Task: estimate the r²SCAN result for Ru in dilute solid solution in η-AuSn4 (Ccce) (remark: it replaces Au; with a chemical potential of -0.29 eV for the replaced atom).
Answer: solution energy E_sol (elemental solute reference) -0.86 eV

Task: estimate the r²SCAN result for a dilute Co solute in theta-CuAl2 (I4/mcm) (remark: it replaces Cu; with a chemical potential of -0.48 eV for the replaced atom).
Answer: solution energy E_sol (elemental solute reference) -0.93 eV